We ran GGA-PBEsol on orthorhombic BeTl2GeTe4 [Fmm2, No. 42] and found that its total energy minus that of the I-42m configuration in which 100% of pairs are unlike is 12.11 meV atom⁻¹.